DFT results

Ti₂VMo₃Os (space group Pnma)
functional: r²SCAN
average energy of a set of vacancies: 3.08 eV

CrB-type HfNi
functional: r²SCAN
average energy of a set of vacancies: 2.31 eV

TiTaTc₂ (space group Fm3̄m)
functional: r²SCAN
average energy of a set of vacancies: 3.12 eV

Zr₂AuIn (space group P4/mmm)
functional: r²SCAN
average energy of a set of vacancies: 1.68 eV